{"compound": "Ca2SnSb", "space_group": "Amm2, No. 38", "method": "MACE-MPA-0 (machine-learned potential)", "unit cell volume [Å³]": 240.3, "number of atoms in the cell": 8}
{"compound": "LiMoN2", "space_group": "R3m, No. 160", "method": "PBE", "cell volume (hexagonal axes) [Å³]": 116.9, "number of formula units Z": 3}
{"compound": "NaCo3O6", "space_group": "C2/m, No. 12", "method": "r²SCAN", "unit-cell volume [Å³]": 224.6, "number of atoms in the cell": 20, "volume per atom [Å³]": 11.23}
{"compound": "NiNbO2F2", "space_group": "C2/c, No. 15", "method": "PBE+U", "volume of the unit cell [Å³]": 319.9, "number of formula units Z": 4}
{"compound": "ReCrB2", "space_group": "Amm2, No. 38", "method": "HSE06", "volume of the conventional unit cell (Z = 2) [Å³]": 71.98}
{"compound": "Ir2CoAl4", "space_group": "R-3m, No. 166", "method": "optPBE-vdW", "volume of the conventional unit cell (hexagonal axes) [Å³]": 308.5, "number of formula units Z": 3}
{"compound": "ordered Sn0.125Ge0.75Si0.125", "space_group": "P3m1, No. 156", "method": "LDA", "conventional cell volume [Å³]": 185.7, "number of atoms in the cell": 8}
{"compound": "YNiAl4", "space_group": "Cmcm, No. 63", "method": "r²SCAN", "volume of the conventional unit cell [Å³]": 409.0, "number of atoms in the cell": 24}
{"compound": "BiO", "space_group": "P-3m1, No. 164", "method": "r²SCAN+rVV10", "volume of the conventional unit cell (12 atoms) [Å³]": 243.2}
{"compound": "Nb2AuN", "space_group": "Cmcm, No. 63", "method": "PBEsol", "unit-cell volume [Å³]": 224.3, "number of atoms in the cell": 16, "volume per atom [Å³]": 14.02}
{"compound": "Bi2O2S", "space_group": "R-3m, No. 166", "method": "PBE+D3", "volume of the unit cell (hexagonal axes, Z = 3) [Å³]": 297.4, "volume per atom [Å³]": 19.83}
{"compound": "Na2Nb2Se3O", "space_group": "P3m1, No. 156", "method": "MACE-MPA-0 (machine-learned potential)", "volume of the unit cell (8 atoms) [Å³]": 148.3}
{"compound": "CaIrRuSn2", "space_group": "I-4m2, No. 119", "method": "revTPSS", "cell volume [Å³]": 214.5, "number of formula units Z": 2}
{"compound": "CaMg7O8", "space_group": "P3m1, No. 156", "method": "optB88-vdW", "volume of the conventional unit cell (16 atoms) [Å³]": 205.6}
{"compound": "LiGaSe2", "space_group": "Fdd2", "method": "PBE", "volume of the unit cell (32 atoms) [Å³]": 774.2}
{"compound": "Gd2Mg2O5", "space_group": "P-3m1, No. 164", "method": "r²SCAN", "volume of the conventional unit cell [Å³]": 933.8, "number of formula units Z": 8}
{"compound": "ScInS2", "space_group": "P6_3/mmc, No. 194", "method": "PBEsol", "unit cell volume [Å³]": 171.5, "number of atoms in the cell": 8}
{"compound": "YMgAsO", "space_group": "P4/nmm", "method": "MACE-MPA-0 (machine-learned potential)", "unit cell volume [Å³]": 145.7, "number of atoms in the cell": 8, "volume per atom [Å³]": 18.22}
{"compound": "Zr7Ta8CrC16", "space_group": "P-1, No. 2", "method": "r²SCAN", "volume of the unit cell (32 atoms) [Å³]": 378.2, "volume per atom [Å³]": 11.82}
{"compound": "Mn3Fe3Ga2", "space_group": "Pmmm", "method": "r²SCAN", "conventional cell volume (Z = 1) [Å³]": 104.5, "volume per atom [Å³]": 13.06}
{"compound": "AcAlO3", "space_group": "Pm-3m, No. 221", "method": "HSE06", "unit-cell volume (5 atoms) [Å³]": 57.05}
{"compound": "AlN", "space_group": "P-6m2, No. 187", "method": "WC", "volume of the conventional unit cell [Å³]": 17.98, "number of formula units Z": 1}
{"compound": "SnS2", "space_group": "Fd-3m, No. 227", "method": "LDA", "volume of the unit cell (48 atoms) [Å³]": 1071, "volume per atom [Å³]": 22.31}
{"compound": "TiSiO4", "space_group": "P-6m2, No. 187", "method": "LDA", "conventional cell volume [Å³]": 240.7, "number of formula units Z": 2}
{"compound": "VNi", "space_group": "P4/mmm, No. 123", "method": "PBE", "unit cell volume (2 atoms) [Å³]": 23.80}
{"compound": "NbRhPtZn", "space_group": "I-4m2, No. 119", "method": "LDA", "conventional cell volume (8 atoms) [Å³]": 115.7}
{"compound": "Ti2WN3", "space_group": "I4/mmm, No. 139", "method": "PBE", "unit cell volume (12 atoms) [Å³]": 117.9, "volume per atom [Å³]": 9.823}
{"compound": "La5Ni6Cd11", "space_group": "Cmmm", "method": "PBE", "unit cell volume [Å³]": 965.8, "number of atoms in the cell": 44}
{"compound": "Ag2PbS3", "space_group": "Cmc2_1, No. 36", "method": "vdW-DF3-opt2", "unit-cell volume (Z = 4) [Å³]": 609.2}
{"compound": "LiMnAsO4", "space_group": "Pnma", "method": "PBE", "remark": "not the ground state", "unit cell volume [Å³]": 335.2, "number of atoms in the cell": 28}
{"compound": "ordered HgSe0.5Te0.5", "space_group": "P-4m2, No. 115", "method": "LDA", "unit-cell volume (4 atoms) [Å³]": 123.9}
{"compound": "L12 LuPt3", "space_group": "Pm-3m, No. 221", "method": "r²SCAN", "unit cell volume [Å³]": 66.52, "number of formula units Z": 1, "volume per atom [Å³]": 16.63}